Calculated properties

derived from HSE06, and from the study of doping limits (r²SCAN+rVV10, against HSE06's band edges) gives Na₃SbTe₃ (#198) a separation of the n-type and p-type Fermi-level pinning energies of 1.07 eV.